First-principles data

Crystal, Symmetry, Method, Result
Ta2NbC3, Immm, DFT-PBE, cell volume (12 atoms) 134.8 Å³; volume per atom 11.23 Å³
Al4P3As, R3m, DFT-PBEsol, unit cell volume (hexagonal axes) 505.3 Å³; number of formula units Z 3
fluorite CdF2, Fm-3m, RPBE, unit cell volume (Z = 4) 170.9 Å³
rock-salt BaSe, Fm-3m, PBE+D3(BJ), unit-cell volume 286.6 Å³; number of formula units Z 4